compound & symmetry & method & result \\
\hline
Ga$_5$InN$_6$ & Cm & DFT-r2SCAN & conventional cell volume 289.9 Å³; number of formula units Z 2 \\
Sn$_2$SSe & Pmm2 & DFT-PBEsol & unit-cell volume 100.8 Å³; number of formula units Z 1 \\
L12 Pt$_3$Ti & - & EAM (force field) & volume of the conventional unit cell (4 atoms) 61.96 Å³; volume per atom 15.49 Å³ \\
La2OsO5 & I4/m & DFT-r2SCAN & unit cell volume (Z = 4) 483.8 Å³ \\
In2Te2S & Cc & DFT-r2SCAN & volume of the unit cell (Z = 4) 686.4 Å³; volume per atom 34.32 Å³ \\
GaDy$_3$S$_6$ & Cmc2$_1$ & r²SCAN+rVV10 & unit-cell volume 898.8 Å³; number of atoms in the cell 40 \\
ReAg$_3$Cl$_7$ & Cm & r²SCAN+rVV10 & conventional cell volume 526.5 Å³; number of atoms in the cell 22 \\
CsTaTe3 & Cmc21 & DFT-r2SCAN & unit cell volume 746.6 Å³; number of atoms in the cell 20 \\
Cd$_4$CaBaAs$_4$ & Cmmm & SCAN & unit cell volume 501.5 Å³; number of formula units Z 2 \\
rubidium iodate & R3m & DFT-HSE06 & volume of the unit cell (hexagonal axes) 289.5 Å³; number of formula units Z 3; volume per atom 19.30 Å³ \\
Rh$_7$FeMn$_4$Si$_4$ & P$\bar{4}$3m & DFT-PBEsol & cell volume (16 atoms) 202.1 Å³; volume per atom 12.63 Å³ \\
BaIn2GeTe6 & I422 & r²SCAN+rVV10 & unit cell volume 1488 Å³; number of formula units Z 4; volume per atom 37.20 Å³ \\
magnesium aluminum oxide spinel & - & r²SCANh & volume of the unit cell (Z = 8) 524.2 Å³; volume per atom 9.360 Å³ \\
Hg2Sn & Fm-3m & r²SCAN+rVV10 & cell volume (Z = 4) 329.4 Å³; volume per atom 27.45 Å³ \\
Sn$_2$Y$_3$Ge$_2$ & Cmcm & SG4 & cell volume (28 atoms) 665.1 Å³ \\
Zr$_2$BN & Cmcm & DFT-r2SCAN & unit cell volume (Z = 4) 206.1 Å³ \\